First-principles data

We ran PET-OMat-S (machine-learned potential) on Ca2RhNiGe2 (P-4m2) and found that its V/N is 19.9 Å^3/atom. When the Hf-Cu-Au compound HfCu8Au3 (R3m) is calculated with r²SCAN, the Hf 5d contribution to N(E_F) in states per eV per Hf atom is 0.79, the Cu 3d contribution to N(E_F) in states per eV per Cu atom is 0.10 and the Au 5d contribution to N(E_F) in states per eV per Au atom is 0.070. We ran r2SCAN+rVV10 and r2SCAN on KSb (potassium antimonide) (P2_1/c) and found that its average ħω_LO is 14 meV. We ran r²SCAN on HoNi4P2 (holmium nickel phosphide) (P4_2/mnm) and found that its mean Bader atomic volume of holmium is 13.8 Å³, its mean Bader atomic volume of nickel is 11.1 Å³ and its mean Bader atomic volume of phosphorus is 15.0 Å³. When MgNi2H3 (magnesium nickel hydride) (Cmce) is calculated with r²SCAN, the absorption cross section per unit volume of a small sphere in water from 400 to 700 nm is 13 μm²/μm³ and the absorption cross section per unit volume of a small sphere in water from 700 to 1350 nm is 14 μm²/μm³. We ran r2SCAN+D3(BJ) on a two-dimensional (2D) nanosheet of Nb3ReSe8 (niobium rhenium selenide) (Cm) (2 ML) and found that its calculated E_gap is 0.00 eV. When Rb2PbZnF6 (Fm-3m) is calculated with r²SCAN, the average electron effective mass is 0.79 m₀. We ran r2SCAN+rVV10 on KAuS (potassium gold sulfide) (Cmcm) and found that its phonon free energy F_ph(50 K) is 25 meV/atom, its phonon free energy F_ph(100 K) is 18 meV/atom, its phonon free energy F_ph(200 K) is -10 meV/atom, its phonon free energy F_ph(298 K) is -48 meV/atom, its phonon free energy F_ph(600 K) is -210 meV/atom and its phonon free energy F_ph(1000 K) is -483 meV/atom. When Sc4RhPt2Zn (R-3m) is calculated with r²SCAN, the ε′(633 nm) is -4.4 and the imaginary part of the dielectric constant at a wavelength of 633 nm is 7.8. When valence-band holes in HfPtGe (hafnium platinum germanide) (Pnma) is calculated with r2SCAN + spin-orbit coupling (remark: The undoped crystal's own electrons and holes change the coefficient by 10 μV/K or more up to 10²⁰ per cm³ at 300 K, up to 10²¹ at 600 K and up to 10²¹ at 900 K, and the second set's often at heavier doping and lower temperature too. Those values, of which some even have their sign reversed, hang on the overlap, and on giving electrons and holes the same relaxation time. HSE06 gives these bands no gap), the Seebeck coefficient α for a doping density of 1e+18/cm³ at 900 K is -23 uV/K, the Seebeck coefficient α for a doping density of 1e+19/cm³ at 900 K is -21 uV/K, the Seebeck coefficient α for a doping density of 1e+20/cm³ at 900 K is -7 uV/K and the Seebeck coefficient α for a doping density of 1e+21/cm³ at 900 K is 74 uV/K. We ran r²SCAN on ZrPdCuAl (P-3m1) and found that its R at λ = 450 nm is 50 %, its R at λ = 550 nm is 47 %, its R at λ = 633 nm is 49 % and its R at λ = 650 nm is 49 %. We ran r2SCAN+rVV10 on Na5UTe5 (sodium uranium telluride) (C2/m) and found that its hole effective mass at 13° from the c axis is 1.0 m₀, its effective hole mass parallel to b is 3.1 m₀ and its hole eff. mass (13° from bc-plane normal) is 3.3 m₀. We ran MACE-MPA-0 (machine-learned potential) on Cu2NbAs2 (P-3m1) and found that its elastic constant C11 is 135.4 GPa, its elastic constant C12 is 80.58 GPa, its elastic constant C13 is 91.48 GPa, its elastic constant C33 is 159.0 GPa and its elastic constant C44 is -4.10 GPa. When the interface of PbHf0.25Ti0.75O3 with CaSnO3 grown on BaHf0.25Ti0.75O3(001) is calculated with a dielectric-dependent hybrid + spin-orbit coupling, the hole barrier from PbHf0.25Ti0.75O3 into CaSnO3 is 1.74 eV, the calculated band gap E_g of PbHf0.25Ti0.75O3 is 2.48 eV and the calculated band gap E_g of CaSnO3 is 4.60 eV. When VWO4 (C2/m) is calculated with r2SCAN+U, the largest site-resolved magnetic moment is 1.54 μB, the saturation magnetisation μ_0M_s is 0.00 T and the energetic preference for ferromagnetism over the lowest-lying alternative ordering is -7 meV per magnetic atom. We ran r²SCAN on the Nb-Mn-Co compound NbMnCo (Imma) and found that its absorption cross section per unit volume of a small sphere in water from 400 to 700 nm is 9.5 μm²/μm³ and its absorption cross section per unit volume of a small sphere in water from 700 to 1350 nm is 3.3 μm²/μm³.